First-principles data

1. Li7PtO6 (R3): r2SCAN DOS at EF with SOC 0.47 per eV per atom, cohesive energy per atom with spin-orbit coupling (SOC) 4.07 eV/atom
2. InGa4AlP6 (Pmm2): PBEsol threshold energy for strong absorption (10 per micrometer) 2.432 eV, reflectivity R(λ = 589 nm) 35.71 %, 589 nm refractive index 3.961, 589 nm extinction coefficient 0.180, 193 nm refractive index 1.203, 193 nm extinction coefficient 2.834
3. Ti3Au2In (P4/mmm): r2SCAN average volume per atom 17.7 Å³ per atom
4. ScRu2 (P6_3/mmc): r2SCAN ε2^inter(3 eV) 22, ε2^inter(5 eV) 9.0
5. LaNiF5 (C2/c): r2SCAN+U bulk elastic modulus 84 GPa
6. ScZrPtPd, film with its surfaces parallel to the (110) planes, around 9 angstroms thick, outermost palladium swapped out for silver: r2SCAN average DOS within approximately ±0.2 eV of the Fermi level 0.805 states/eV per atom
7. amorphous Hf2Pr2O7/GaN heterojunction: r2SCAN with hybrid band edges (remark: a learned potential made the glass; 4f levels left out) hole barrier from GaN into Hf2Pr2O7 0.715 eV
8. Ti4AlGaC2 (P-6m2): rVV10 average volume per atom 14.0 Å³ per atom
9. HfTe (P-6m2), (11-20) face, 11.1 Å thin film: LDA (remark: doubtful: it includes the strain energy of another functional's geometry) surface energy γ 1.30 J/m^2
10. CsVCl14 (C2): r2SCAN+rVV10 energy above the hull (EAH) 115 meV per atom, energy of cohesion 2.30 eV/atom, ρ_calc 2.35 g cm⁻³
11. Ag2HgSiSe2S2 (Fmm2): HSE06 + SOC undoped electrical conductivity over relaxation time at 600 K 0.00014 ×10¹⁸ per Ω m s, undoped electrical conductivity over relaxation time at 900 K 0.0083 ×10¹⁸ per Ω m s
12. Hf8Al (I4/mmm): PBEsol average DOS within approximately ±0.2 eV of the Fermi level 0.946 states/eV per atom